{"formula": "orthorhombic W3TaSi8", "sg": "#65", "xc": "PET-MAD-S 1.6 (machine-learned potential)", "unit cell volume (24 atoms) [Å³]": 325.3, "volume per atom [Å³]": 13.56}
{"formula": "cubic MnBa2NaH6", "sg": "#225", "xc": "GGA-PBE", "unit-cell volume (Z = 4) [Å³]": 522.4, "volume per atom [Å³]": 13.06}
{"formula": "rhombohedral TaLi6Te4I3", "sg": "#146", "xc": "r²SCAN", "volume of the conventional unit cell (hexagonal axes, 42 atoms) [Å³]": 1369, "volume per atom [Å³]": 32.60}
{"formula": "cubic HgSrKAs", "sg": "#216", "xc": "WC", "unit cell volume (Z = 4) [Å³]": 458.1}
{"formula": "orthorhombic PtRu", "sg": "#51", "xc": "PET-OMat-S (machine-learned potential)", "unit cell volume [Å³]": 58.78, "number of formula units Z": 2, "volume per atom [Å³]": 14.70}
{"formula": "orthorhombic WMo2NbSe8", "sg": "#25", "xc": "PBE+D3(BJ)", "unit cell volume [Å³]": 240.2, "number of formula units Z": 1}
{"formula": "B1 zirconium nitride", "xc": "GGA-PBE", "cell volume V (8 atoms) [Å³]": 96.34}
{"formula": "monoclinic CuC32N8Cl16", "sg": "#12", "xc": "r2SCAN+rVV10", "unit cell volume [Å³]": 1660, "number of formula units Z": 2, "volume per atom [Å³]": 14.56}